Computed values

Compound & Space group & Case & Method & Remark & Result \\
\hline
NbRh intermetallic & #10 & - & r²SCAN & - & formation energy -0.44 eV atom⁻¹ \\
C$_{10}$H$_{14}$CuIS$_{2}$ & #12 & holes & r2SCAN with spin–orbit coupling & The holes are so heavy that they may hop rather than move in bands, which the calculation assumes & peak τ-scaled power factor σS²/τ at 300 K 1.5 ×10¹⁰ W/(m K² s); peak τ-scaled power factor σS²/τ at 600 K 1.2 ×10¹⁰ W/(m K² s); peak τ-scaled power factor σS²/τ at 900 K 1.3 ×10¹⁰ W/(m K² s) \\
wurtzite-derived cadmium germanium nitride & - & N interstitial, atomic chemical potentials pinned by the products of host decomposition & r2SCAN with HSE06 band edges & further charges may be stable & defect formation energy of the +1 charge state for E$_{F}$ at the valence band edge 2.27 eV; defect formation energy of the 0 charge state for E$_{F}$ at the valence band edge 4.05 eV; defect formation energy of the -1 charge state for E$_{F}$ at the valence band edge 6.87 eV \\
Ba$_{2}$SrS$_{3}$ (barium strontium sulfide) & #71 & - & SOGGA11 & - & min. optical phonon freq. at Γ (imag. as negative) 62.33 1/cm \\